| crystal | space group | case | functional | remark | result | expt. |
|---|---|---|---|---|---|---|
| BaSrTiNbO6 | F-43m | - | PBEsol | - | softest optical mode frequency at q = 0 (negative if unstable) 86.80 cm⁻¹; λep 0.183; electron mean free path (EMFP) at 300 K 14.63 nm | - |
| SrFe2F6 | P-31m | - | r2SCAN | doubtful: the result may have an error that comes from the set-up or the analysis | softest optical mode frequency at q = 0 (negative if unstable) -939.0 cm⁻¹ | - |
| α-calcium difluoride | - | applied [001]–[110] shear of +2.25% | PBEsol | - | softest optical mode frequency at q = 0 (negative if unstable) 238.1 cm⁻¹; lattice thermal conductivity at 300 K, averaged over x, y and z 8.411 W/mK; average κL at 300 K (isotopically pure) 8.448 W/mK | unstrained CaF2 (Fm-3m): thermal conductivity 9.7 W/(m K) (Kodak Irtran 3) |
| AuAlSnSe4 | I-4 | - | HISS | - | softest optical mode frequency at q = 0 (negative if unstable) 28.41 cm⁻¹ | - |
| ScPtGa | P-6m2 | - | PET-MAD-S 1.6 (machine-learned potential) | - | softest optical mode frequency at q = 0 (negative if unstable) 117.7 cm⁻¹ | - |
| ordered Sn0.5Ge0.5Se0.5Te0.5 | Pmc21 | - | optB88-vdW | - | softest optical mode frequency at q = 0 (negative if unstable) 22.48 cm⁻¹ | - |
| ordered AlSCl0.5Br0.5 | Cm | -1.2% biaxial strain parallel to (010) | rVV10 | - | softest optical mode frequency at q = 0 (negative if unstable) 55.09 cm⁻¹ | - |
| Pd8B3C | P422 | on the lattice of Co8B3C | SevenNet-l3i5 (machine-learned potential) | - | softest optical mode frequency at q = 0 (negative if unstable) -249.7 cm⁻¹ | - |